{"compound": "monoclinic Fe₂LaSi₄Y", "space_group": "Pm", "method": "r²SCAN", "volume scaling exponent of the magnetic moment": 4.07, "bulk modulus −V(∂P/∂V) [GPa]": 96.2}